orthorhombic Ta3 W13 in Amm2 by DFT-r2SCAN -> convex hull distance ΔE_hull 11 meV per atom, cohesive energy Ec 8.04 eV/atom, density of states at the Fermi level 0.34 per eV per atom, unenhanced Sommerfeld coefficient γ 13.0 mJ/(mol K²), crystal density 18.78 g/cm3, E_form (SOC) -0.070 eV/atom
rhombohedral Ni1 Rh1 Sr2 in R3m by PBEsol, harmonic -> ratio of upper to lower edge frequency of the lowest phonon band gap (PBEsol, 1 if no gap) 1.25, zero-point vibrational energy calculated with PBEsol 23.0 meV per atom, S_vib (298 K, PBEsol) 163.6 J/(mol K)
triclinic Co1 Gd4 I5 in P-1 by r2SCAN+rVV10 -> convex hull distance ΔE_hull 0.0 meV per atom, cohesive energy Ec 4.15 eV/atom, density of states at the Fermi level 0.13 per eV per atom, unenhanced Sommerfeld coefficient γ 3.2 mJ/(mol K²), crystal density 6.52 g/cm3, E_form (SOC) -1.197 eV/atom
rhombohedral Ag12 Ga1 Mg7 in R3m by DFT-r2SCAN -> convex hull distance ΔE_hull 13 meV per atom, cohesive energy Ec 2.61 eV/atom, density of states at the Fermi level 0.26 per eV per atom, unenhanced Sommerfeld coefficient γ 12.4 mJ/(mol K²), crystal density 7.24 g/cm3
hexagonal N3 Sc4 Zn1 in P63/mmc by r2SCAN, harmonic, at constant volume -> harmonic heat capacity at 298 K by r2SCAN 160.0 J/(mol K)
orthorhombic Cu3 P1 Te4 in Pmn21 by r2SCAN+rVV10 -> convex hull distance ΔE_hull 61 meV per atom, cohesive energy Ec 3.26 eV/atom, density of states at the Fermi level 0.12 per eV per atom, unenhanced Sommerfeld coefficient γ 2.32 mJ/(mol K²), crystal density 6.05 g/cm3, E_form (SOC) -0.009 eV/atom
Hf5C4N in R-3m by r2SCAN, harmonic, at constant volume -> harmonic heat capacity at 298 K by r2SCAN 189 J/(mol K)
orthorhombic B2 Ru3 Si2 in Cmmm by PBEsol+DMFT -> electronic specific-heat coefficient γ 5.040 mJ/(mol K²)
orthorhombic B1 Mn1 in Cmcm by DFT-r2SCAN -> vibrational entropy at 50 K 0.4 J/(mol K), vibrational entropy at 100 K 3.6 J/(mol K), vibrational entropy at 200 K 15.4 J/(mol K), vibrational entropy at 298 K 27.6 J/(mol K), vibrational entropy at 600 K 56.2 J/(mol K), vibrational entropy at 1000 K 80.0 J/(mol K) [expt.: B1 Mn1 (orthorhombic, Pnma): standard entropy = 32.4 J/(mol K) (298.15 K)]
CuCo3Sn2S8 in Imm2 by DFT-r2SCAN -> vibrational entropy at 50 K 25 J/(mol K), vibrational entropy at 100 K 98 J/(mol K), vibrational entropy at 200 K 251 J/(mol K), vibrational entropy at 298 K 367 J/(mol K), vibrational entropy at 600 K 596 J/(mol K), vibrational entropy at 1000 K 771 J/(mol K)
hexagonal P4 Pd6 Y1 in P-6m2 by DFT-r2SCAN -> convex hull distance ΔE_hull 103 meV per atom, cohesive energy Ec 4.50 eV/atom, density of states at the Fermi level 0.36 per eV per atom, unenhanced Sommerfeld coefficient γ 9.3 mJ/(mol K²), crystal density 8.30 g/cm3
hexagonal Cu3 Ga1 in P63/mmc by first-order quasi-harmonic phonons in HSE06 (with r2SCAN's k-mesh correction) -> average linear thermal expansion coefficient at 300 K (HSE06) 19.7 ppm/K, HSE06-calculated mean Grüneisen constant at 300 K 2.25, HSE06 thermal pressure coefficient at 300 K 7.09 MPa/K, Reuss bound on the bulk modulus at 300 K calculated with the HSE06 hybrid functional 112.9 GPa, isobaric molar heat capacity at 300 K using the HSE06 hybrid functional 100.0 J/(mol K), V(300 K) from first-order QHA with HSE06 12.85 A^3/atom